First-principles data

cubic lead(II) fluoride was studied in SCAN, where its volume of the unit cell (Z = 4) equals 200.1 Å³.
MoRu2Ir2Al4 (P3m1) was studied in GGA-PBEsol, where its volume of the unit cell equals 149.7 Å³ and its number of atoms in the cell equals 9.
Within MS2, Na2Ti2Sb2O (I4/mmm) is found to have a volume of the unit cell (14 atoms) of 284.2 Å³.
CaZnIn$_{2}$N$_{2}$ (Imma, No. 74) was studied in PET-OMAD-S (machine-learned potential), where its volume of the unit cell equals 395.8 Å³ and its number of atoms in the cell equals 24.
Within PET-OMAD-S (machine-learned potential), PdSe (P42/m) is found to have a volume of the unit cell of 311.2 Å³ and a number of formula units Z of 8.
Within GGA-PBE, Sc$_{3}$NiB$_{4}$ (Immm, No. 71) is found to have a volume of the unit cell of 208.3 Å³ and a number of formula units Z of 2.
SrMgAgSn$_{2}$ (I-4m2, No. 119) was studied in r²SCAN, where its volume of the unit cell equals 265.3 Å³ and its number of formula units Z equals 2.
Within PET-OMAD-S (machine-learned potential), Cu$_{4}$TiTe$_{4}$ (I-42m, No. 121) is found to have a volume of the unit cell (18 atoms) of 417.1 Å³.
Within GGA-PBEsol, CaPt$_{4}$Ga$_{2}$ (P4$_{2}$/mnm, No. 136) is found to have a volume of the unit cell of 237.2 Å³, a number of formula units Z of 2 and a volume per atom of 16.94 Å³.
Within rev-vdW-DF2, WSnSe4 (Pmn21) is found to have a volume of the unit cell (Z = 2) of 294.5 Å³.
CsYMnCl$_{6}$ (P-31m, No. 162) was studied in GGA-PBEsol, where its volume of the unit cell (18 atoms) equals 555.2 Å³.
Within r²SCAN+rVV10, KAgTe (Pnma) is found to have a volume of the unit cell of 340.3 Å³ and a number of formula units Z of 4.